DFT results

r2SCAN+rVV10 predicts that Cs3Ba2USe6 (space group No. 12) (at 300 K) has a lattice contribution to the thermal conductivity along a within one grain of size 100 nm of 0.87 W m⁻¹ K⁻¹, an intragranular κ_lat along the b axis (grain size 100 nm) of 0.80 W m⁻¹ K⁻¹ and a grain-interior phonon thermal conductivity parallel to c at 100 nm grain size of 0.66 W m⁻¹ K⁻¹. DFT-r2SCAN gives Ba2Cu(BO3)2 (space group No. 12) (at 600 K) a lattice contribution to the thermal conductivity along a within one grain of size 100 nm of 0.92 W m⁻¹ K⁻¹, an intragranular κ_lat along the b axis (grain size 100 nm) of 2.3 W m⁻¹ K⁻¹ and a grain-interior phonon thermal conductivity parallel to c at 100 nm grain size of 1.2 W m⁻¹ K⁻¹. DFT-r2SCAN gives MgZnF4 (space group Pnc2) (at 600 K) a lattice contribution to the thermal conductivity along a within one grain of size 100 nm of 2.9 W m⁻¹ K⁻¹, an intragranular κ_lat along the b axis (grain size 100 nm) of 2.8 W m⁻¹ K⁻¹ and a grain-interior phonon thermal conductivity parallel to c at 100 nm grain size of 3.1 W m⁻¹ K⁻¹. r2SCAN+rVV10 gives ordered Ba0.8Ca0.2Se (space group No. 166) (at 300 K) a lattice contribution to the thermal conductivity along a within one grain of size 100 nm of 3.0 W m⁻¹ K⁻¹, an intragranular κ_lat along the b axis (grain size 100 nm) of 3.0 W m⁻¹ K⁻¹ and a grain-interior phonon thermal conductivity parallel to c at 100 nm grain size of 2.3 W m⁻¹ K⁻¹. r2SCAN+U gives Sr2MnHfO6 (space group I4/m) (at 300 K) a lattice contribution to the thermal conductivity along a within one grain of size 100 nm of 3.7 W m⁻¹ K⁻¹, an intragranular κ_lat along the b axis (grain size 100 nm) of 3.7 W m⁻¹ K⁻¹ and a grain-interior phonon thermal conductivity parallel to c at 100 nm grain size of 4.0 W m⁻¹ K⁻¹. r2SCAN+U predicts that RbNa7Co2O6 (space group No. 12) (at 300 K) has a lattice contribution to the thermal conductivity along a within one grain of size 100 nm of 1.2 W m⁻¹ K⁻¹, an intragranular κ_lat along the b axis (grain size 100 nm) of 1.6 W m⁻¹ K⁻¹ and a grain-interior phonon thermal conductivity parallel to c at 100 nm grain size of 1.2 W m⁻¹ K⁻¹. DFT-r2SCAN gives SrCaZnAsP (space group Cmc21) (at 600 K) a lattice contribution to the thermal conductivity along a within one grain of size 100 nm of 1.6 W m⁻¹ K⁻¹, an intragranular κ_lat along the b axis (grain size 100 nm) of 0.85 W m⁻¹ K⁻¹ and a grain-interior phonon thermal conductivity parallel to c at 100 nm grain size of 1.0 W m⁻¹ K⁻¹. DFT-r2SCAN predicts that CdP2 (space group No. 98) (at 600 K) has a lattice contribution to the thermal conductivity along a within one grain of size 100 nm of 1.2 W m⁻¹ K⁻¹, an intragranular κ_lat along the b axis (grain size 100 nm) of 1.2 W m⁻¹ K⁻¹ and a grain-interior phonon thermal conductivity parallel to c at 100 nm grain size of 2.3 W m⁻¹ K⁻¹. r2SCAN+rVV10 predicts that Cu(O2)F (space group No. 20) (at 300 K) has a lattice contribution to the thermal conductivity along a within one grain of size 100 nm of 12 W m⁻¹ K⁻¹, an intragranular κ_lat along the b axis (grain size 100 nm) of 2.1 W m⁻¹ K⁻¹ and a grain-interior phonon thermal conductivity parallel to c at 100 nm grain size of 6.3 W m⁻¹ K⁻¹. DFT-r2SCAN gives β-YF3-type SmF3 (at 300 K) a lattice contribution to the thermal conductivity along a within one grain of size 100 nm of 3.7 W m⁻¹ K⁻¹, an intragranular κ_lat along the b axis (grain size 100 nm) of 3.6 W m⁻¹ K⁻¹ and a grain-interior phonon thermal conductivity parallel to c at 100 nm grain size of 3.0 W m⁻¹ K⁻¹. DFT-r2SCAN gives YBiO3 (space group Pnma) (at 300 K) a lattice contribution to the thermal conductivity along a within one grain of size 100 nm of 3.2 W m⁻¹ K⁻¹, an intragranular κ_lat along the b axis (grain size 100 nm) of 3.4 W m⁻¹ K⁻¹ and a grain-interior phonon thermal conductivity parallel to c at 100 nm grain size of 3.2 W m⁻¹ K⁻¹. r2SCAN+rVV10 predicts that Ba2MgP2 (space group Cmc21) (at 600 K) has a lattice contribution to the thermal conductivity along a within one grain of size 100 nm of 1.6 W m⁻¹ K⁻¹, an intragranular κ_lat along the b axis (grain size 100 nm) of 0.72 W m⁻¹ K⁻¹ and a grain-interior phonon thermal conductivity parallel to c at 100 nm grain size of 1.0 W m⁻¹ K⁻¹. DFT-r2SCAN predicts that LaInTeO6 (space group No. 163) (at 300 K) has a lattice contribution to the thermal conductivity along a within one grain of size 100 nm of 4.2 W m⁻¹ K⁻¹, an intragranular κ_lat along the b axis (grain size 100 nm) of 4.2 W m⁻¹ K⁻¹ and a grain-interior phonon thermal conductivity parallel to c at 100 nm grain size of 3.6 W m⁻¹ K⁻¹. r2SCAN+rVV10 predicts that K2YbMgBi2 (space group No. 115) (at 300 K) has a lattice contribution to the thermal conductivity along a within one grain of size 100 nm of 1.3 W m⁻¹ K⁻¹, an intragranular κ_lat along the b axis (grain size 100 nm) of 1.3 W m⁻¹ K⁻¹ and a grain-interior phonon thermal conductivity parallel to c at 100 nm grain size of 0.55 W m⁻¹ K⁻¹. DFT-r2SCAN gives SrRuO3 (space group No. 11) (at 600 K) a lattice contribution to the thermal conductivity along a within one grain of size 100 nm of 1.6 W m⁻¹ K⁻¹, an intragranular κ_lat along the b axis (grain size 100 nm) of 5.7 W m⁻¹ K⁻¹ and a grain-interior phonon thermal conductivity parallel to c at 100 nm grain size of 2.1 W m⁻¹ K⁻¹. r2SCAN+rVV10 gives MnZrSe3 (space group P21/m) (at 300 K) a lattice contribution to the thermal conductivity along a within one grain of size 100 nm of 0.85 W m⁻¹ K⁻¹, an intragranular κ_lat along the b axis (grain size 100 nm) of 2.1 W m⁻¹ K⁻¹ and a grain-interior phonon thermal conductivity parallel to c at 100 nm grain size of 1.1 W m⁻¹ K⁻¹. r2SCAN+rVV10 gives KSnAs (space group No. 186) (at 600 K) a lattice contribution to the thermal conductivity along a within one grain of size 100 nm of 1.4 W m⁻¹ K⁻¹, an intragranular κ_lat along the b axis (grain size 100 nm) of 1.4 W m⁻¹ K⁻¹ and a grain-interior phonon thermal conductivity parallel to c at 100 nm grain size of 0.85 W m⁻¹ K⁻¹. r2SCAN+rVV10 predicts that CuAl5Te8 (space group No. 5) (at 300 K) has a lattice contribution to the thermal conductivity along a within one grain of size 100 nm of 2.8 W m⁻¹ K⁻¹, an intragranular κ_lat along the b axis (grain size 100 nm) of 2.8 W m⁻¹ K⁻¹ and a grain-interior phonon thermal conductivity parallel to c at 100 nm grain size of 2.9 W m⁻¹ K⁻¹. r2SCAN+rVV10 gives Ba2Mg2As2O (space group No. 194) (at 600 K) a lattice contribution to the thermal conductivity along a within one grain of size 100 nm of 1.6 W m⁻¹ K⁻¹, an intragranular κ_lat along the b axis (grain size 100 nm) of 1.6 W m⁻¹ K⁻¹ and a grain-interior phonon thermal conductivity parallel to c at 100 nm grain size of 1.2 W m⁻¹ K⁻¹. DFT-r2SCAN gives KPd2O3 (space group R-3m) (at 300 K) a lattice contribution to the thermal conductivity along a within one grain of size 100 nm of 7.8 W m⁻¹ K⁻¹, an intragranular κ_lat along the b axis (grain size 100 nm) of 7.8 W m⁻¹ K⁻¹ and a grain-interior phonon thermal conductivity parallel to c at 100 nm grain size of 1.8 W m⁻¹ K⁻¹. r2SCAN+rVV10 predicts that AgAlSnTe4 (space group No. 82) (at 600 K) has a lattice contribution to the thermal conductivity along a within one grain of size 100 nm of 0.71 W m⁻¹ K⁻¹, an intragranular κ_lat along the b axis (grain size 100 nm) of 0.71 W m⁻¹ K⁻¹ and a grain-interior phonon thermal conductivity parallel to c at 100 nm grain size of 0.80 W m⁻¹ K⁻¹. DFT-r2SCAN gives AgCu2VSe4 (space group P-42m) (at 300 K) a lattice contribution to the thermal conductivity along a within one grain of size 100 nm of 2.0 W m⁻¹ K⁻¹, an intragranular κ_lat along the b axis (grain size 100 nm) of 2.0 W m⁻¹ K⁻¹ and a grain-interior phonon thermal conductivity parallel to c at 100 nm grain size of 1.3 W m⁻¹ K⁻¹. DFT-r2SCAN predicts that ThTi2O6 (space group No. 15) (at 300 K) has a lattice contribution to the thermal conductivity along a within one grain of size 100 nm of 2.6 W m⁻¹ K⁻¹, an intragranular κ_lat along the b axis (grain size 100 nm) of 3.0 W m⁻¹ K⁻¹ and a grain-interior phonon thermal conductivity parallel to c at 100 nm grain size of 4.0 W m⁻¹ K⁻¹. r2SCAN+rVV10 predicts that NaSrP (space group No. 189) (at 300 K) has a lattice contribution to the thermal conductivity along a within one grain of size 100 nm of 2.1 W m⁻¹ K⁻¹, an intragranular κ_lat along the b axis (grain size 100 nm) of 2.1 W m⁻¹ K⁻¹ and a grain-interior phonon thermal conductivity parallel to c at 100 nm grain size of 2.7 W m⁻¹ K⁻¹. r2SCAN+U gives SrMnTeO6 (space group No. 149) (at 300 K) a lattice contribution to the thermal conductivity along a within one grain of size 100 nm of 8.3 W m⁻¹ K⁻¹, an intragranular κ_lat along the b axis (grain size 100 nm) of 8.3 W m⁻¹ K⁻¹ and a grain-interior phonon thermal conductivity parallel to c at 100 nm grain size of 3.7 W m⁻¹ K⁻¹. r2SCAN+U predicts that Ag2FeScO4 (space group No. 164) (at 600 K) has a lattice contribution to the thermal conductivity along a within one grain of size 100 nm of 6.1 W m⁻¹ K⁻¹, an intragranular κ_lat along the b axis (grain size 100 nm) of 6.1 W m⁻¹ K⁻¹ and a grain-interior phonon thermal conductivity parallel to c at 100 nm grain size of 6.7 W m⁻¹ K⁻¹. r2SCAN+rVV10 gives LuOBr (space group No. 129) (at 300 K) a lattice contribution to the thermal conductivity along a within one grain of size 100 nm of 6.4 W m⁻¹ K⁻¹, an intragranular κ_lat along the b axis (grain size 100 nm) of 6.4 W m⁻¹ K⁻¹ and a grain-interior phonon thermal conductivity parallel to c at 100 nm grain size of 0.53 W m⁻¹ K⁻¹. DFT-r2SCAN predicts that CdP2O6 (space group No. 15) (at 300 K) has a lattice contribution to the thermal conductivity along a within one grain of size 100 nm of 0.78 W m⁻¹ K⁻¹ and a grain-interior phonon thermal conductivity parallel to c at 100 nm grain size of 0.83 W m⁻¹ K⁻¹. DFT-r2SCAN gives orthorhombic Ni4B3 (at 600 K) (remark: metallic, and in good metals electrons carry most of the heat; the lattice part leaves out scattering by electrons, so may be too high) a lattice contribution to the thermal conductivity along a within one grain of size 100 nm of 3.0 W m⁻¹ K⁻¹, an intragranular κ_lat along the b axis (grain size 100 nm) of 3.7 W m⁻¹ K⁻¹ and a grain-interior phonon thermal conductivity parallel to c at 100 nm grain size of 3.2 W m⁻¹ K⁻¹. DFT-r2SCAN predicts that Ge2ON2 (space group Cmc21) (at 300 K) has a lattice contribution to the thermal conductivity along a within one grain of size 100 nm of 13 W m⁻¹ K⁻¹, an intragranular κ_lat along the b axis (grain size 100 nm) of 17 W m⁻¹ K⁻¹ and a grain-interior phonon thermal conductivity parallel to c at 100 nm grain size of 18 W m⁻¹ K⁻¹.